Calculated properties

Within DD-RSH-CAM, Liᵢ in gallium arsenide is found to have a transition level ε(+1/0) measured down from the CBM of 0.00 eV.